ordered W0.5Mo0.5S1.25Te0.75 in P3m1, trigonal by r²SCAN+D3(BJ) → V/N 20 Å³ per atom
Hf2S2SeTe in Cm, at 1 GPa by rev-vdW-DF2 → V/N 24 Å³ per atom